Simulation summary

Compound  Space group  Theory  Result
trigonal W2Ni2Cu3S11  P3  r²SCAN+rVV10  unit cell volume (Z = 2) 639.7 Å³
rhombohedral perovskite praseodymium orthoaluminate  -  BEEF-vdW  unit cell volume (hexagonal axes) 332.1 Å³; number of atoms in the cell 30